Calculated properties

- tetragonal CaCo₂Zn₉ in I4₁/amd: DFT-r2SCAN largest spin magnetic moment in an atom-centered sphere 1.47 μ_B, average spin splitting within 1 eV below the valence band maximum 0.062 eV, average spin splitting in the lowest 1 eV of unoccupied states 0.081 eV, maximal spin polarization P of the charge current 13 %, relative energy of the lowest-lying non-altermagnetic spin structure (lowest altermagnet taken as zero) 5.2 meV per magnetic atom
- tetragonal Zr₂VAu in P4/mmm: DFT-r2SCAN largest spin magnetic moment in an atom-centered sphere 1.98 μ_B
- RbLi6OsO6 in R-3m: DFT-r2SCAN largest spin magnetic moment in an atom-centered sphere 1.47 μ_B
- monoclinic Tl₃Ca₂UTe₆ in C2/m: r²SCAN+rVV10 largest spin magnetic moment in an atom-centered sphere 1.78 μ_B